First-principles data

When ScSbTi4O11 [Cm] is calculated with r2SCAN+D3(BJ)-ATM, the unit cell volume is 404.5 Å³ and the number of atoms in the cell is 34.
When SrAgZnGe2 [I-4m2] is calculated with HSE, the volume of the conventional unit cell (10 atoms) is 210.9 Å³ and the volume per atom is 21.09 Å³.